SrTaO$_{3}$ (P4/mbm) by r2SCAN meta-GGA -> Sr 4d projected DOS at the Fermi level (states/eV per Sr atom) 0.069, Ta 5d projected DOS at the Fermi level (states/eV per Ta atom) 0.94, O 2p projected DOS at the Fermi level (states/eV per O atom) 0.049
Y2CoPt3Ge4 (P-4m2) by r2SCAN meta-GGA -> Y 4d projected DOS at the Fermi level (states/eV per Y atom) 0.63, Co 3d projected DOS at the Fermi level (states/eV per Co atom) 0.65, Pt 5d projected DOS at the Fermi level (states/eV per Pt atom) 0.24, Ge 4s projected DOS at the Fermi level (states/eV per Ge atom) 0.071, Ge 4p projected DOS at the Fermi level (states/eV per Ge atom) 0.29
GdCo$_{9}$Si$_{4}$ (I4/mcm) by r2SCAN meta-GGA -> Gd 5d projected DOS at the Fermi level (states/eV per Gd atom) 0.40, Gd 4f projected DOS at the Fermi level (states/eV per Gd atom) 0.005, Co 3d projected DOS at the Fermi level (states/eV per Co atom) 0.35, Si 3p projected DOS at the Fermi level (states/eV per Si atom) 0.21
K$_{2}$TaTe$_{3}$O$_{12}$ (R-3m) by r2SCAN meta-GGA -> Ta 5d projected DOS at the Fermi level (states/eV per Ta atom) 0.27, Te 5s projected DOS at the Fermi level (states/eV per Te atom) 0.28, Te 5p projected DOS at the Fermi level (states/eV per Te atom) 0.031, O 2p projected DOS at the Fermi level (states/eV per O atom) 0.096
Y$_{8}$Si$_{3}$Te$_{4}$S (R-3m) by r2SCAN+rVV10 -> Y 4d projected DOS at the Fermi level (states/eV per Y atom) 0.45, Si 3p projected DOS at the Fermi level (states/eV per Si atom) 0.089, Te 5s projected DOS at the Fermi level (states/eV per Te atom) 0.002, Te 5p projected DOS at the Fermi level (states/eV per Te atom) 0.066, S 3p projected DOS at the Fermi level (states/eV per S atom) 0.034
CaMnPd$_{6}$ (P4/mmm) by r2SCAN meta-GGA -> Ca 3d projected DOS at the Fermi level (states/eV per Ca atom) 0.20, Mn 3d projected DOS at the Fermi level (states/eV per Mn atom) 0.21, Pd 4d projected DOS at the Fermi level (states/eV per Pd atom) 0.80
In3Al (P4/mmm) by r2SCAN meta-GGA -> In 5s projected DOS at the Fermi level (states/eV per In atom) 0.12, In 5p projected DOS at the Fermi level (states/eV per In atom) 0.28, Al 3p projected DOS at the Fermi level (states/eV per Al atom) 0.26
TiTa$_{3}$Cr$_{8}$ (R3m) by r2SCAN meta-GGA -> Ti 3d projected DOS at the Fermi level (states/eV per Ti atom) 0.45, Ta 5d projected DOS at the Fermi level (states/eV per Ta atom) 0.39, Cr 3d projected DOS at the Fermi level (states/eV per Cr atom) 0.68
YPt$_{3}$Zn$_{2}$ (P6$_{3}$/mmc) by r2SCAN meta-GGA -> Y 4d projected DOS at the Fermi level (states/eV per Y atom) 0.50, Pt 5d projected DOS at the Fermi level (states/eV per Pt atom) 0.19, Zn 3d projected DOS at the Fermi level (states/eV per Zn atom) 0.012
Mg$_{4}$Pd$_{2}$In$_{3}$ (C2/m) by r2SCAN meta-GGA -> Pd 4d projected DOS at the Fermi level (states/eV per Pd atom) 0.12, In 5s projected DOS at the Fermi level (states/eV per In atom) 0.054, In 5p projected DOS at the Fermi level (states/eV per In atom) 0.42
NiPtGa$_{6}$ (C2/m) by r2SCAN meta-GGA -> Ni 3d projected DOS at the Fermi level (states/eV per Ni atom) 0.39, Pt 5d projected DOS at the Fermi level (states/eV per Pt atom) 0.21, Ga 4s projected DOS at the Fermi level (states/eV per Ga atom) 0.055, Ga 4p projected DOS at the Fermi level (states/eV per Ga atom) 0.29
TlEu$_{2}$S$_{3}$ (P-3m1) by r2SCAN+rVV10 -> Tl 6s projected DOS at the Fermi level (states/eV per Tl atom) 0.027, Tl 6p projected DOS at the Fermi level (states/eV per Tl atom) 0.026, Eu 5d projected DOS at the Fermi level (states/eV per Eu atom) 0.066, Eu 4f projected DOS at the Fermi level (states/eV per Eu atom) 3.13, S 3p projected DOS at the Fermi level (states/eV per S atom) 0.15
Hg$_{2}$SiF$_{5}$ (Cm) by r2SCAN+rVV10 -> Hg 5d projected DOS at the Fermi level (states/eV per Hg atom) 0.007, Si 3p projected DOS at the Fermi level (states/eV per Si atom) 0.003, F 2p projected DOS at the Fermi level (states/eV per F atom) 0.004
Y$_{2}$ScRhGa$_{3}$Ge$_{2}$ (Amm2) by r2SCAN meta-GGA -> Ge 4p projected DOS at the Fermi level (states/eV per Ge atom) 0.073
Cu$_{2}$HgGeTe$_{2}$Se$_{2}$ (Fmm2) by r2SCAN+rVV10 -> Cu 3d projected DOS at the Fermi level (states/eV per Cu atom) 0.038, Hg 5d projected DOS at the Fermi level (states/eV per Hg atom) 0.003, Ge 4s projected DOS at the Fermi level (states/eV per Ge atom) 0.005, Ge 4p projected DOS at the Fermi level (states/eV per Ge atom) 0.004, Te 5s projected DOS at the Fermi level (states/eV per Te atom) 0.00, Te 5p projected DOS at the Fermi level (states/eV per Te atom) 0.051
Y2Fe (C2/m) by r2SCAN meta-GGA -> Y 4d projected DOS at the Fermi level (states/eV per Y atom) 0.67, Fe 3d projected DOS at the Fermi level (states/eV per Fe atom) 0.48